Calculated properties

BaSb₂B₄O₁₂ (C2/c) by r²SCAN → energy offset between the first and second valence bands 0.00 eV
La2Cu6P3 (P-62m) by r²SCAN → resistivity × MFP, worst axis 22.8 ×10⁻¹⁶ Ω m²